Computed values

triclinic YPdF₅ [P1̄, No. 2] / r²SCAN / elastic constant C24 -4.0 GPa / elastic constant C25 -0.3 GPa / elastic constant C26 -4.7 GPa / elastic constant C34 3.1 GPa / elastic constant C35 -11.8 GPa / elastic constant C36 -4.4 GPa
tetragonal ZrPdCu [I4mm, No. 107] / r²SCAN / elastic constant C11 186 GPa / elastic constant C12 143 GPa / elastic constant C13 111 GPa / elastic constant C33 281 GPa / elastic constant C44 55.0 GPa / elastic constant C66 98.4 GPa
As2Se3 [P21/m] / r2SCAN+rVV10 / elastic constant C11 105 GPa / elastic constant C12 23.5 GPa / elastic constant C13 14.4 GPa / elastic constant C22 86.3 GPa / elastic constant C23 10.1 GPa / elastic constant C33 27.3 GPa
TiNbV [P4/nmm] / r²SCAN / elastic constant C11 203 GPa / elastic constant C12 85.2 GPa / elastic constant C13 93.1 GPa / elastic constant C33 200 GPa / elastic constant C44 19.2 GPa / elastic constant C66 47.4 GPa
triclinic C₉H₆O₂ [P1̄, No. 2] / r2SCAN+rVV10 / elastic constant C44 13.5 GPa / elastic constant C55 4.6 GPa / elastic constant C66 6.4 GPa / elastic constant C14 1.5 GPa / elastic constant C15 -0.8 GPa / elastic constant C16 0.5 GPa
SiO2 [P21/c] / r²SCAN / elastic constant C44 24.4 GPa / elastic constant C55 27.4 GPa / elastic constant C66 45.0 GPa / elastic constant C15 -0.5 GPa / elastic constant C25 16.4 GPa / elastic constant C35 0.9 GPa
TaNb3Ni2 [Fmm2] / r²SCAN / elastic constant C44 62.0 GPa / elastic constant C55 78.2 GPa / elastic constant C66 75.1 GPa
monoclinic VW₂Mo₂ [C2/m, No. 12] / r²SCAN / elastic constant C11 423 GPa / elastic constant C12 194 GPa / elastic constant C13 209 GPa / elastic constant C22 436 GPa / elastic constant C23 199 GPa / elastic constant C33 432 GPa
Sr2MnTeO6 [P21/c] / r2SCAN+U / elastic constant C11 223 GPa / elastic constant C12 88.9 GPa / elastic constant C13 108 GPa / elastic constant C22 210 GPa / elastic constant C23 87.1 GPa / elastic constant C33 210 GPa
orthorhombic ordered Nb₂W₀.₅Mo₀.₅ [Cmmm, No. 65] / r²SCAN / elastic constant C11 280 GPa / elastic constant C12 145 GPa / elastic constant C13 209 GPa / elastic constant C22 312 GPa / elastic constant C23 144 GPa / elastic constant C33 279 GPa
trigonal LaMgPt₂Ge₂ [P3̄m1, No. 164] / r²SCAN / elastic constant C11 214 GPa / elastic constant C12 114 GPa / elastic constant C13 68.7 GPa / elastic constant C33 148 GPa / elastic constant C44 36.4 GPa / elastic constant C14 12.6 GPa
triclinic AuSO₄ [P1̄, No. 2] / r2SCAN+rVV10 / elastic constant C24 -6.6 GPa / elastic constant C25 5.0 GPa / elastic constant C26 1.5 GPa / elastic constant C34 -10.7 GPa / elastic constant C35 9.2 GPa / elastic constant C36 -10.8 GPa
Ba2CdB6O12 [R-3] / r²SCAN / elastic constant C15 2.3 GPa
monoclinic La₃Al₄Ge₂ [C2/m, No. 12] / r²SCAN / elastic constant C46 -0.5 GPa
triclinic C₁₂H₁₆BN₆NaS₃ [P1̄, No. 2] / r2SCAN+rVV10 / elastic constant C11 21.0 GPa / elastic constant C12 9.0 GPa / elastic constant C13 11.1 GPa / elastic constant C22 29.4 GPa / elastic constant C23 5.5 GPa / elastic constant C33 21.4 GPa
monoclinic CaY₂F₈ [Cm, No. 8] / r²SCAN / elastic constant C46 2.9 GPa